{"formula": "non-crystalline LaAlO3", "case": "B(Al), mean over sites, Fermi level at the valence band's top, against α-rhombohedral B and fcc Al", "xc": "r2SCAN", "remark": "the same calculation in HSE06 failed its lab check; a learned potential made the glass", "E_f (q = +1) [eV]": 1.35, "E_f (q = 0) [eV]": 1.38, "E_f (q = -1) [eV]": 5.49}
{"formula": "non-crystalline ZrO2", "case": "Cl(O), mean over sites, Fermi level at the valence band's top, against Cl2 molecules and O2 molecules", "xc": "HSE06", "remark": "this method failed its lab check; a learned potential made the glass; the carrier often lies away from the defect", "E_f (q = 0) [eV]": 3.67, "E_f (q = -1) [eV]": 8.19}
{"formula": "non-crystalline La2Si2O7", "case": "Al(Si), mean over sites, Fermi level at the valence band's top, against fcc Al and Si", "xc": "r2SCAN", "remark": "the same calculation in HSE06 failed its lab check; a learned potential made the glass", "E_f (q = 0) [eV]": 2.01, "E_f (q = -1) [eV]": 2.60}
{"formula": "non-crystalline SnO2", "case": "W(Sn), mean over sites, Fermi level at the valence band's top, against bcc W and grey Sn", "xc": "r2SCAN", "remark": "the same calculation in HSE06 failed its lab check; a learned potential made the glass", "E_f (q = +2) [eV]": -4.81}